crystal	space group	system	theory	Ec(k ≈ (0.06, 0, 1)) − E_VBM [eV]
CuAlTeSe	I-42d	random alloy	HSE06	2.46